r2SCAN run on FePt2Ni8 (C2/m, #12) finished: DOS within ~0.4 eV of EF = 0.899 states/eV per atom, spin polarization around the Fermi energy = -64.92 %, highest spin moment of any atom = 3.203 Bohr magnetons
HSE06 run on ordered AlTe0.5Se0.5 (C2, #5) finished: DOS within ~0.4 eV of EF = 0.343 states/eV per atom, mixing energy relative to AlTe and AlSe in the Fm-3m structure = 15.51 meV/atom
HSE06 run on Fe3CoNi12 (P4/mmm, #123) finished: DOS within ~0.4 eV of EF = 0.212 states/eV per atom, spin polarization around the Fermi energy = -10.49 %, highest spin moment of any atom = 3.530 Bohr magnetons
r2SCAN run on TaNb5W4Co2 (I4mm) (remark: doubtful: a missing or small moment may come from starting with too little spin, or none) finished: DOS within ~0.4 eV of EF = 0.854 states/eV per atom
optB88-vdW run on ScHfZr2 (Pnma, #62), Ta(Zr) center (site 2 of 2), 1 in 16 finished: DOS within ~0.4 eV of EF = 1.032 states/eV per atom
HSE06 run on Sn4Si4C3Ge5 (P1, #1), Sb(Si) center (site 1 of 4), 1 in 8 finished: DOS within ~0.4 eV of EF = 0.069 states/eV per atom
LDA run on Mo2Ga2C (P63/mmc), Sn substituting for Ga, 1 in 16 finished: DOS within ~0.4 eV of EF = 0.437 states/eV per atom
OFR2 run on CsKGa2Pb2 (P4mm) finished: DOS within ~0.4 eV of EF = 0.315 states/eV per atom
MS1 run on UIrSi2 (Immm, #71) finished: DOS within ~0.4 eV of EF = 0.965 states/eV per atom, spin polarization around the Fermi energy = 58.19 %, highest spin moment of any atom = 2.070 Bohr magnetons
HSE06 run on Y6In3O2 (I4/mmm), +0.8% biaxial strain in the (001) plane finished: DOS within ~0.4 eV of EF = 0.379 states/eV per atom, E_strain = 0.591 meV/atom, average in-plane stress (tensile positive) = 0.788 GPa
r2SCAN+SOC run on RbAgSeTe2 (C2/c, #15) finished: DOS within ~0.4 eV of EF = 0.225 states/eV per atom
r2SCAN-L run on WTiMo2Te8 (Pmm2) finished: DOS within ~0.4 eV of EF = 0.475 states/eV per atom
r2SCAN run on TiPtSe3Te (P3m1), Sb substituting for Pt, 1 in 4 finished: DOS within ~0.4 eV of EF = 0.441 states/eV per atom
LDA run on Ru4Rh3 (P63/m, #176), V(Rh)^{0} center, 28-atom cell finished: DOS within ~0.4 eV of EF = 1.047 states/eV per atom
r2SCAN run on Fe2CoAl2Ga2 (Fmmm), 1 + 1 superlattice (remark: doubtful: the average over energy may be far from the value at the Fermi level itself, and can even change the other way) finished: DOS within ~0.4 eV of EF = 0.579 states/eV per atom
HSE06 run on CePdSb2 (P4/nmm, #129) finished: DOS within ~0.4 eV of EF = 0.700 states/eV per atom
TM run on Zr6C5O (C2/m, #12), V(C)^{0} center (site 2 of 3), 36-atom cell finished: DOS within ~0.4 eV of EF = 0.235 states/eV per atom
OFR2 run on Zr3Ti3C2N4 (Pmm2, #25), -2.4% uniaxial strain along [010] finished: DOS within ~0.4 eV of EF = 0.330 states/eV per atom
r2SCAN run on Cr2ZrS4 (C2/m, #12), spins ferromagnetic finished: DOS within ~0.4 eV of EF = 0.418 states/eV per atom, spin polarization around the Fermi energy = 53.64 %, highest spin moment of any atom = 3.382 Bohr magnetons
HSE12 run on Sc3CoCu2 (Cmmm), W substituting for Sc (8-fold site), 8.33% W finished: DOS within ~0.4 eV of EF = 0.472 states/eV per atom, spin polarization around the Fermi energy = 5.22 %, cell spin magnetic moment = 1.796 Bohr magnetons, highest spin moment of any atom = 1.715 Bohr magnetons
PBEsol run on Ba2TiNbO6 (P4/mmm, #123), V(O)^{0} center (next to 1 Nb and 1 Ti), 30-atom cell finished: DOS within ~0.4 eV of EF = 0.306 states/eV per atom
PBEsol run on MgZrCo2Ni2 (Imm2, #44), 1 + 1 superlattice finished: DOS within ~0.4 eV of EF = 0.987 states/eV per atom, spin polarization around the Fermi energy = -28.29 %, highest spin moment of any atom = 0.727 Bohr magnetons, magnetocrystalline anisotropy energy (MAE, easy axis positive) = 0.015 meV/atom, MCA energy density (+ easy axis, − easy plane) = 0.191 MJ/m³, mL (most magnetic element) = 0.050 Bohr magnetons
HISS run on TiNb11 (Cmmm, #65) finished: DOS within ~0.4 eV of EF = 1.104 states/eV per atom
v2-sregTM run on TaMo3S7Se (P3m1, #156) finished: DOS within ~0.4 eV of EF = 0.193 states/eV per atom